{"formula": "C16H13ClINO", "sg": "P-1, No. 2", "xc": "r2SCAN+rVV10", "quadrupole coupling size (N) [MHz]": 4.84, "highest NQR line (N) [MHz]": 3.74, "field gradient Vzz (I) [×10²¹ V/m²]": 113, "field gradient's asymmetry (I)": 0.12, "quadrupole coupling size (I) [MHz]": 1885, "highest NQR line (I) [MHz]": 564}
{"formula": "intermetallic SrNiGa3", "sg": "Cmcm, No. 63", "xc": "r²SCAN", "quadrupole coupling size (Ni) [MHz]": 7.11, "highest NQR line (Ni) [MHz]": 3.57}
{"formula": "BaPtIn", "sg": "C2/m", "xc": "r²SCAN", "quadrupole coupling size (In) [MHz]": 236, "highest NQR line (In) [MHz]": 37.9}
{"formula": "Sr4TiRuO8", "sg": "Cmmm", "xc": "r²SCAN", "quadrupole coupling size (Ru) [MHz]": 167, "highest NQR line (Ru) [MHz]": 50.0}